Calculated properties

ordered Ga$_{0.875}$Al$_{0.125}$As in F-43m | r²SCAN | implicit (volume expansion) part of the temperature derivative of the energy gap at 300 K: -0.13 meV/K | band gap shift due to zero-point lattice expansion: -31 meV | thermal expansion contribution to the band gap renormalization at 300 K (including zero-point expansion): -52 meV
ordered MoSe$_{0.5}$S$_{1.5}$ in P3m1 | r²SCAN | constant-volume temperature coefficient of the bandgap at 300 K: -0.16 meV/K | electron-phonon zero-point renormalization of the band gap (fixed lattice): -34 meV | electron-phonon renormalization of the band gap at 300 K (fixed lattice): -65 meV
Ba2ZnSbP in P21/m | r²SCAN | constant-volume temperature coefficient of the bandgap at 300 K: -0.20 meV/K | electron-phonon zero-point renormalization of the band gap (fixed lattice): -53 meV | electron-phonon renormalization of the band gap at 300 K (fixed lattice): -97 meV
CuAlTe2 in I-42d | r²SCAN | implicit (volume expansion) part of the temperature derivative of the energy gap at 300 K: -0.14 meV/K | band gap shift due to zero-point lattice expansion: -27 meV | thermal expansion contribution to the band gap renormalization at 300 K (including zero-point expansion): -52 meV
Ge3SiO8 in P3221 | r²SCAN | temperature coefficient of the band gap at 300 K: -1.24 meV/K | zero-point renormalization of the band gap: -700 meV | ΔE$_g$ at 300 K relative to the static-lattice gap: -935 meV | change in band gap from 0 to 300 K: -235 meV | directionally averaged high-frequency permittivity: 2.80
calcium pyrotantalate in Fd-3m | r²SCAN | temperature coefficient of the band gap at 300 K: -0.66 meV/K | zero-point renormalization of the band gap: -538 meV | ΔE$_g$ at 300 K relative to the static-lattice gap: -636 meV | change in band gap from 0 to 300 K: -98 meV | directionally averaged high-frequency permittivity: 4.50
rhombohedral perovskite BiAlO$_3$ | r²SCAN | implicit (volume expansion) part of the temperature derivative of the energy gap at 300 K: 0.03 meV/K | band gap shift due to zero-point lattice expansion: 12 meV | thermal expansion contribution to the band gap renormalization at 300 K (including zero-point expansion): 17 meV
BaP$_4$Te$_2$ in Pnma | r²SCAN | temperature coefficient of the band gap at 300 K: -0.29 meV/K | zero-point renormalization of the band gap: -68 meV | ΔE$_g$ at 300 K relative to the static-lattice gap: -119 meV | change in band gap from 0 to 300 K: -51 meV | directionally averaged high-frequency permittivity: 9.90